Compound & Symmetry & System & Method & Remark & Result \\
\hline
Ba$_3$Sr$_3$Ag$_4$ & Amm2 & - & DFT (r2SCAN) & - & stiffness matrix element C$_{11}$ 31.6 GPa; stiffness matrix element C$_{12}$ 18.3 GPa; stiffness matrix element C$_{13}$ 17.3 GPa; stiffness matrix element C$_{22}$ 34.6 GPa; stiffness matrix element C$_{23}$ 13.2 GPa; stiffness matrix element C$_{33}$ 32.4 GPa \\
delafossite LuAgO$_2$ & - & - & DFT (r2SCAN) & - & E_above_hull 0.0 meV per atom; atomisation energy per atom 5.69 eV/atom; density 8.38 g/cc \\
Li-exchanged natrolite (Li$_2$Al$_2$Si$_3$O$_{10}$·2H$_2$O) & - & - & DFT (r2SCAN) & - & mean Bader basin volume V$_{Bader}$ of Li 3.6 Å³; mean Bader basin volume V$_{Bader}$ of Al 3.5 Å³; mean Bader basin volume V$_{Bader}$ of H 2.4 Å³; mean Bader basin volume V$_{Bader}$ of Si 2.7 Å³; mean Bader basin volume V$_{Bader}$ of O 18.4 Å³ \\
PdGa$_2$ & Fm$\bar{3}$m & - & DFT (r2SCAN) & - & density 7.87 g/cc; energy above the lowest-energy combination of other phases 20 meV per atom; atomisation energy per atom 3.70 eV/atom; total density of states (TDOS) at E$_F$ 0.35 per eV per atom \\
FrCs$_4$HBr$_4$ & I4/m & - & DFT-PBEsol & doubtful: the cell and its end members may not have kept one structure & mixing enthalpy with respect to I4/m Fr$_5$HBr$_4$ and I4/m Cs$_5$HBr$_4$ 0.467 meV per atom \\
BaMgNiF$_6$ & P$\bar{3}$1c & - & r2SCAN+U & - & Mg quadrupolar coupling magnitude 0.770 MHz; highest-frequency Mg NQR line 0.231 MHz; zz component of the Ni electric-field-gradient tensor in its principal axis system 0.54 ×10²¹ V/m²; η$_Q$(Ni) 0.00; Ni quadrupolar coupling magnitude 2.12 MHz; highest-frequency Ni NQR line 1.06 MHz \\
SrCa$_2$S$_3$ & P$\bar{3}$m1 & - & hybrid DFT (HSE06) & - & theoretical band gap E$_g$ 3.4 eV \\
löllingite (iron diarsenide) & - & under 2 GPa & DFT (r2SCAN) & - & G$_H$ 130.8 GPa; Young's modulus (Voigt–Reuss–Hill average) 308.9 GPa; Poisson's ratio (Voigt–Reuss–Hill average) 0.180; longitudinal wave speed c$_L$ in a polycrystal 6.603 km/s; aggregate shear-wave velocity V$_S$ 4.122 km/s \\
CdTe (cadmium(II) telluride) & - & In$_{\mathrm{Cd}}$ defect & hybrid DFT (HSE06) & - & total magnetic moment in charge state +1 0 μB \\
Ca$_3$SnTe$_2$Br$_4$ & R3m & - & HSE06+D3 & - & theoretical direct gap E$_g$^dir 2.41 eV; density 4.34 g/cc; energy above the lowest-energy combination of other phases 35 meV per atom \\
C$_5$H$_5$BClNO$_2$ & P2$_1$/c & - & r2SCAN+rVV10 & - & E_above_hull 311 meV per atom; atomisation energy per atom 5.07 eV/atom; density 1.64 g/cc \\
Hf$_2$FeCu(110) surface & P4/mmm & film 6.6 angstroms in thickness & hybrid DFT (HSE06) & doubtful & electronic DOS in a window of about ±0.2 eV centered on the Fermi energy 0.569 states/eV per atom \\
HfTiSnS6 & Cm & - & rVV10 & - & lowest optical phonon frequency at Γ (imaginary shown as negative) -68.96 cm^-1 \\
amorphous Al$_{0.38}$Zr$_{0.24}$Ta$_{0.21}$Nb$_{0.17}$O$_2$ & - & - & r2SCAN+rVV10 & a learned potential made the glass & 300 K min. thermal conductivity (Cahill-Pohl) 1.1 W/m·K; high-T Cahill-Watson-Pohl minimum thermal conductivity 1.2 W/m·K; P-wave velocity V$_P$ 5.66 km/s; transverse sound velocity v$_t$ 3.09 km/s \\
TlPuO(AsO4) & C2/c & - & r2SCAN+U & - & E_above_hull 38 meV per atom; density 7.47 g/cc \\
amorphous Hf$_{0.6}$La$_{0.35}$Al$_{0.05}$O$_{1.8}$ & - & - & r2SCAN+rVV10 & a learned potential made the glass & density 7.973 g/cc; E 113.990 GPa; average coordination number of the cations 6.493; bond length (mean) 2.247 angstrom; formation energy -3.735 eV/atom \\